r2SCAN+U predicts that rutile titania has a computed least direct gap of 2.38 eV. Experimentally, it has a smallest direct gap of 3.2 eV (rutile).
hybrid DFT (HSE06) gives chalcopyrite zinc tin arsenide a computed least direct gap of 0.70 eV. In the lab, it shows a band gap of 0.67 eV.
DFT (r2SCAN) predicts that CsLi2FeF6 (Immm) has a computed least direct gap of 3.02 eV.
hybrid DFT (HSE06) predicts that BiCu2I5 (Cm) has a computed least direct gap of 1.70 eV.